Calculations on the NaCuHfS₃(010) surface (Cmcm) with r²SCAN yield a VBM depth below vacuum of 3.00 eV.

Calculations on ZrTaTe₄ (C2/m) with r2SCAN+rVV10 yield an elastic shear modulus of 22.8 GPa, a modulus of elasticity of 55.0 GPa, a ν of 0.21, a mass density of 7.49 g/cm3, a bulk modulus B of 28.5 GPa and a universal anisotropy factor AU of 1.4.

Calculations on Y₆Sb₂As₃Te (C2/m) with r2SCAN+rVV10 yield a formation enthalpy of -1.67 eV atom⁻¹.

Calculations on Ni₂Ge₃O₈ (C2/m) with r2SCAN+U yield a magnetic moment per atom of 0.00 μB/atom.

With r2SCAN-L, we obtain for a gold dopant on a silver site (next to 3 In and 6 Sr) in SrAgIn (P31m) (sublattice concentration 1/9) a density of states within about 0.4 eV of the Fermi energy of 0.585 states/eV per atom.

Calculations on La₂Sc₂O (P4/mmm) with r²SCAN yield a formation enthalpy of -1.28 eV atom⁻¹.

With r²SCAN, we obtain for Sc₂ZrCu₄Ge₄ (Immm) a mean imaginary part of the interband dielectric function from 800 to 2500 nm of 25.

With r2SCAN+rVV10, we obtain for Pd(001) in contact with Sn-terminated orthorhombic perovskite-type CaSnO₃(010) (remark: this method failed a lab check: a work of adhesion's change between two substrates) an ideal work of separation (W_sep) of 1.96 J m⁻², a work of adhesion (capped at twice the metal surface energy) of 1.96 J m⁻² and a wetting angle of 94 deg.

With r²SCAN, we obtain for La₃AuO₆ (P2/m) a ΔE_hull of 0.0 meV/atom, a cohesive energy per atom of 6.14 eV atom⁻¹, a mass density of 7.59 g/cm3 and an E_form (SOC) of -2.928 eV atom⁻¹.

Calculations on Cs2SnF4 (Fmm2) with r²SCAN yield a volume of 25.2 Å^3/atom.

Calculations on a neutral Bi-on-Sb antisite in Pt2BiSb (P-6m2) (32-atom cell, from the pure elements) with HSE (remark: doubtful: it includes the strain energy of another functional's geometry) yield a ΔEf of 0.16 eV.

With GGA-PBEsol, we obtain for Mg₄Zr₂Ag₃AuGa₄ (Pm) a density of states within about 0.4 eV of the Fermi energy of 0.425 states/eV per atom and an E_mix (ref. Mg₂ZrAu₂Ga₂ and Mg₂ZrAg₂Ga₂, both R3̄m) of 0.890 meV/atom.

Calculations on CsHg₄I (F4̄3m) with r²SCAN yield a ΔE_hull of 89 meV/atom, a cohesive energy per atom of 1.14 eV atom⁻¹, a mass density of 8.18 g/cm3 and an E_form (SOC) of -0.465 eV atom⁻¹.

Calculations on the YBi₁₂O₂₀(111) surface (I23) (terminated by 3 O over 3 Bi, 3 O and 3 O) with r²SCAN yield a vacuum work function of 5.44 eV.

With HSE, we obtain for the (010) surface of BaScAuTe3 (P21/m) (13.0 Å film) a VBM depth below vacuum of 5.03 eV.

With r²SCAN, we obtain for Hf₃Zr₃FeAl₂ (P6̄2m) an asymptotic Curie temperature of 231 K.

Calculations on NaCl-type ErAs with r2SCAN with spin–orbit coupling (remark: The undoped crystal's own electrons and holes change the coefficient by 10 μV/K or more up to 10²⁰ per cm³ at 300 K, up to 10²¹ at 600 K and up to 10²¹ at 900 K, and the second set's often at heavier doping and lower temperature too. Those values, of which some even have their sign reversed, hang on the overlap, and on giving electrons and holes the same relaxation time. r2SCAN can close a real gap. In the DFT code and without spin-orbit coupling, HSE06 gives these bands no gap) yield an undoped electrical conductivity over relaxation time at 300 K of 81 ×10¹⁸ per Ω m s, an undoped electrical conductivity over relaxation time at 600 K of 83 ×10¹⁸ per Ω m s and an undoped electrical conductivity over relaxation time at 900 K of 85 ×10¹⁸ per Ω m s.

Calculations on LuGe2 (Cmcm) with r²SCAN yield a reflectivity for light of wavelength 450 nm of 49 %, a reflectivity for light of wavelength 550 nm of 52 %, a reflectivity for light of wavelength 633 nm of 59 % and a reflectivity for light of wavelength 650 nm of 60 %.

Calculations on BaSrZr₂O₆ (P4/mmm) with HSE yield a volume of 14.4 Å^3/atom.

With AM05, we obtain for LaCsSeTe (R3m) a wavenumber of the lowest-lying optical phonon at the Brillouin zone centre (negative if imaginary) of 51.83 cm⁻¹.

Calculations on Fe₂CrCSn (P4/mmm) with r²SCAN yield a wavenumber of the lowest-lying optical phonon at the Brillouin zone centre (negative if imaginary) of 151.6 cm⁻¹.

With r2SCAN+rVV10, we obtain for CoN₂Se₂ (C2/m) a lightness in the CIE L*a*b* color space of 69, an a* of -6, a b* of -2 and a C*ab of 6.

With DFT-LDA, we obtain for C5H12Cl2N4OZn (P-1) (at 6 GPa) (remark: doubtful) a hole eff. mass (directional harmonic avg.) of 3.607 mₑ.

With HSE, we obtain for SmBi (Fm-3m) a thermopower S (undoped, T = 300 K) of -4 μV K⁻¹, a thermopower S (undoped, T = 600 K) of -8 μV K⁻¹ and a thermopower S (undoped, T = 900 K) of -12 μV K⁻¹.

Calculations on FeAu2CrS4 (P-3m1) with HSE yield a calculated direct band gap of 1.51 eV and a calculated SOC-corrected band gap of 1.28 eV.

With r²SCAN, we obtain for AcBeH₅ (R3̄c) a shortest Be–H bond length of 1.44 Å and a shortest Ac–H bond length of 2.52 Å.

With r²SCAN, we obtain for Hf₄MnIn₃ (P4/mmm) a volume of 20.6 Å^3/atom.

With LAK, we obtain for half-Heusler HfNiSn (F-43m) a calculated energy band gap of 0.59 eV. In the lab, it shows a band gap of 0.22 eV (half-Heusler, approximate, undoped).

Calculations on ZrGeTe3Se (Cmc21) with r2SCAN+rVV10 yield a stiffness coefficient c11 of 95.6 GPa, a stiffness coefficient c12 of 11.9 GPa, a stiffness coefficient c13 of 15.5 GPa, a stiffness coefficient c22 of 23.7 GPa, a stiffness coefficient c23 of 21.2 GPa and a stiffness coefficient c33 of 65.6 GPa.

With r2SCAN+rVV10 with HSE06 band edges, we obtain for a carbon dopant on an oxygen site in LiTlHPO₃ (C2) (4c site (0.14, 0.19, 0.27), in equilibrium with the host's decomposition products) a formation energy (charge -2, Fermi level at VBM) of 11.91 eV, a formation energy (charge -3, Fermi level at VBM) of 17.10 eV and a formation energy (charge -4, Fermi level at VBM) of 22.38 eV.

Calculations on Mg₂Cd₂TeSe₃ (C2) with r2SCAN+rVV10 and r2SCAN (remark: signs depend on the cell's orientation) yield a piezo constant e14 of -0.10 C m⁻², a piezo constant e16 of 0.15 C m⁻², a piezo constant e21 of 0.18 C m⁻², a piezo constant e22 of -0.01 C m⁻², a piezo constant e23 of -0.15 C m⁻² and a piezo constant e25 of -0.13 C m⁻².

With r²SCAN, we obtain for the LaIrO₃(100) surface (Pnma) a surface energy γ of 1.49 J m⁻².